Crystal, Space group, Method, Result
antiperovskite Ca₃SnO, -, SevenNet-l3i5 (machine-learned potential), volume of the conventional unit cell 114.1 Å³; number of atoms in the cell 5
alpha-AlF3, R-3c, DFT-r2SCAN, volume of the conventional unit cell (hexagonal axes) 258.0 Å³; number of atoms in the cell 24